DFT results

DFT (LDA) predicts that trigonal ScCu2InO4 (space group #164) has a unit cell volume (8 atoms) of 101.0 Å³.
PET-MAD-S 1.6+D3(BJ) (machine-learned potential) predicts that orthorhombic Al6PAs3Sb2 (space group #25) has a unit cell volume (Z = 1) of 290.3 Å³.
DFT (r2SCAN) predicts that beta-KSiH3 (space group Pnma) has a unit cell volume of 319.8 Å³ and a number of formula units Z of 4.
DFT (r2SCAN) gives orthorhombic Co4Sn5 (space group #69) a unit cell volume of 1256 Å³ and a number of atoms in the cell of 72.
DFT (r2SCAN) predicts that ZrAu6In (space group C2/m) has a unit cell volume (Z = 2) of 293.3 Å³.
EAM (force field) gives orthorhombic CoCuAl2 (space group #65) a unit cell volume of 395.0 Å³ and a number of formula units Z of 6.
DFT (r2SCAN) predicts that Cs3Ti12N16 (space group R-3m) has a unit cell volume (hexagonal axes) of 1165 Å³ and a number of atoms in the cell of 93.
DFT (PBEsol) gives tetragonal La2PO2 (space group #139) a unit cell volume (10 atoms) of 200.8 Å³.
DFT (PBE) gives hexagonal CsKPd (space group #189) a unit cell volume (9 atoms) of 371.4 Å³.
r²SCANh predicts that alpha-BeCl2 (space group Ibam) has a unit cell volume of 284.5 Å³ and a number of formula units Z of 4.
DFT (PBEsol) gives HfNbCrN3 (space group C2/c) a unit cell volume (24 atoms) of 245.4 Å³.
DFT (PBEsol) predicts that triclinic Co4As2P2SeS3 (space group #1) has a unit cell volume of 163.4 Å³ and a number of formula units Z of 1.
DFT (r2SCAN) gives monoclinic Hf5Ti3Mo6 (space group #6) a unit cell volume of 249.1 Å³ and a number of formula units Z of 1.
mBEEF predicts that tetragonal Ca2MgInO (space group #123) has a unit cell volume of 106.3 Å³ and a number of atoms in the cell of 5.
DFT (r2SCAN) gives orthorhombic CdZnNCl (space group #62) a unit cell volume of 320.5 Å³, a number of atoms in the cell of 16 and a volume per atom of 20.03 Å³.
vdW-DF3-opt1 gives trigonal PbCdSnS3 (space group #156) a unit cell volume of 139.3 Å³ and a number of atoms in the cell of 6.
PET-MAD-S 1.6 (machine-learned potential) gives tetragonal CuMo7 (space group #123) a unit cell volume of 121.7 Å³ and a number of formula units Z of 1.
DFT (r2SCAN) gives triclinic KFe2Al3Si2O10(OH)2 (space group #1) a unit cell volume of 249.0 Å³ and a number of atoms in the cell of 22.
r²SCAN+rVV10 predicts that orthorhombic Zn4TeS3 (space group #31) has a unit cell volume of 341.1 Å³ and a number of formula units Z of 2.
DFT (r2SCAN) gives cubic KCdI3 (space group #221) a unit cell volume of 209.7 Å³, a number of formula units Z of 1 and a volume per atom of 41.94 Å³.
DFT (r2SCAN) gives Ca2NdRuO6 (space group Pc) a unit cell volume of 260.0 Å³ and a number of atoms in the cell of 20.
rev-vdW-DF2 gives scheelite-type LaAsO4 a unit cell volume (Z = 4) of 321.8 Å³.
hybrid DFT (HSE06) predicts that Sc2GeTe4 (space group C2/m) has a unit cell volume of 416.9 Å³, a number of atoms in the cell of 14 and a volume per atom of 29.78 Å³.
r²SCAN+rVV10 gives Rh(O2)F4 (space group P-1) a unit cell volume of 97.30 Å³ and a number of atoms in the cell of 7.